Computed values

Sc2YN3 (C2/m, monoclinic) by PET-MAD-S 1.6 (machine-learned potential) → conventional cell volume (24 atoms) 299.5 Å³
Tl2Ga2Se3Te (R3m, rhombohedral) by r2SCAN+D3(BJ) → conventional cell volume (hexagonal axes) 697.3 Å³, number of formula units Z 3, volume per atom 29.06 Å³
Sn3Zn3Se5Te (P3m1, trigonal) by GGA-PBEsol → conventional cell volume (12 atoms) 351.6 Å³, volume per atom 29.30 Å³
Ba3HfSn2O9 (P-3m1, trigonal) by r²SCAN → conventional cell volume (15 atoms) 213.8 Å³
Pb6SSe3Te2 (Pm, monoclinic) by GGA-PBEsol → conventional cell volume (Z = 1) 354.3 Å³
GaNbCN (P-6m2, hexagonal) by GGA-PBEsol → conventional cell volume 83.60 Å³, number of formula units Z 2
ordered BaCaZn0.25Cd0.75 (Cm, monoclinic) by GGA-PBEsol → conventional cell volume (24 atoms) 935.1 Å³, volume per atom 38.96 Å³
Sb3TeS6 (P2_1/m, monoclinic) by r2SCAN+rVV10 → conventional cell volume 531.0 Å³, number of formula units Z 2
NiCuAl (Cmcm, orthorhombic) by vdW-DF3-opt1 → conventional cell volume (Z = 4) 139.8 Å³
Hg6Zn4Se2TeS7 (Pm) by GGA-PBEsol → conventional cell volume 486.6 Å³, number of formula units Z 1
La4GeTe3 (Cmmm, orthorhombic) by r²SCAN → conventional cell volume (Z = 2) 538.6 Å³
CaAl2P2 (R-3m) by GGA-PBEsol → conventional cell volume (hexagonal axes) 315.4 Å³, number of atoms in the cell 15, volume per atom 21.03 Å³